First-principles data

MgZn2Se3 (Cmc21) was studied in HSE06 hybrid DFT, where its minimum vertical separation between the two lowest conduction bands near the CBM (HSE06, up to 5 eV) equals 0.98 eV.